Computed values

Crystal  Space group  Case  Functional  Remark  Result
Au3Si  I4/mcm, #140  -  GGA-PBEsol  -  V/N 16.6 A^3/atom
Pb2SeTe  C2/m, #12  -  PET-OMAD-S (machine-learned potential)  -  V/N 30.9 A^3/atom
GaBiTe2  R-3m, #166  -  r2SCAN+rVV10  -  bulk modulus 39 GPa
Bi2Pt2Pd  R-3m, #166  -  r2SCAN meta-GGA  -  bulk resistivity times mean free path along the axis where the product is largest 18.6 ×10⁻¹⁶ Ω m²
Pnnm CuSe2(101) on I41/amd HfSiO4(100)  -  -  r2SCAN+rVV10  this method failed a lab check: work of separation  ideal work of separation 0.59 J m⁻²
Mg6Sc2Y  P6/mmm, #191  -  r2SCAN meta-GGA  -  V_zz at the Y nucleus 5.25 ×10²¹ V/m²; asymmetry parameter of the electric field gradient at Y 0.00; V_zz at the Sc nucleus -2.95 ×10²¹ V/m²; asymmetry parameter of the electric field gradient at Sc 0.00; absolute value of eQV_zz/h at the scandium nucleus 15.7 MHz; highest zero-field quadrupole resonance frequency of the Sc nuclei 3.37 MHz
HfSc2S5  Cmcm, #63  holes  r2SCAN+SOC  -  Seebeck coefficient at 900 K and a carrier concentration of 1e+18 cm⁻³ 626 μV K⁻¹; Seebeck coefficient at 900 K and a carrier concentration of 1e+19 cm⁻³ 428 μV K⁻¹; Seebeck coefficient at 900 K and a carrier concentration of 1e+20 cm⁻³ 238 μV K⁻¹; Seebeck coefficient at 900 K and a carrier concentration of 1e+21 cm⁻³ 87 μV K⁻¹
ZrSc3O6  P21/m, #11  -  r2SCAN+rVV10  -  theoretical band gap 0.00 eV
VMnLiF6  P42nm, #102  absolute temperature 300 K  r2SCAN+U  -  lattice contribution to the thermal conductivity parallel to a 2.5 W/(m K); b-axis lattice thermal conductivity 2.5 W/(m K); c-axis lattice thermal conductivity 2.3 W/(m K)
MnHg2F6  P21/c, #14  -  r2SCAN+U+rVV10  -  net magnetization 0.00 μ_B/atom
W2N  P63/mmc  +1.6% biaxial strain in the (0001) plane  MS2  -  D(E) averaged from about 0.2 eV below to about 0.2 eV above E_F 0.672 states/eV per atom
CuAgK2F6  Fm-3m, #225  -  r2SCAN meta-GGA  -  pressure coefficient of the band gap dE_g/dP -25.8 meV/GPa; theoretical volume deformation potential of the band gap a_V 1.71 eV; theoretical V(∂E_g^dir/∂V) 1.63 eV; logarithmic volume derivative of the magnetic moment 0.71; incompressibility K 66.5 GPa
trigonal Rb2GeF6  -  -  r2SCAN meta-GGA  -  convex hull distance ΔE_hull 0.0 meV per atom; cohesive energy per atom 4.19 eV atom⁻¹; theoretical density 4.23 g/cm³
Sc2SiP  Cmcm, #63  -  r2SCAN meta-GGA  -  orbital-resolved DOS at E_F for Sc 3d (eV⁻¹ per Sc atom) 0.45; orbital-resolved DOS at E_F for Si 3p (eV⁻¹ per Si atom) 0.19; orbital-resolved DOS at E_F for P 3p (eV⁻¹ per P atom) 0.052
AlRu8  I4/mmm, #139  -  GGA-PBEsol  -  formation energy 0.32 eV atom⁻¹
PtRh4Sr2B4  Fmmm, #69  -  the RPA on the bulk modulus (on r2SCAN's orbitals)  -  random phase approximation (RPA) bulk modulus B 166 GPa